monoclinic Ac₂PmCs₃Se₆ (C2/m, #12); r²SCAN+rVV10; electron mass (along b): 0.48 m_e; electron mass (at 9° from a): 0.50 m_e; electron mass (at 9° from the normal to the ab plane): 0.60 m_e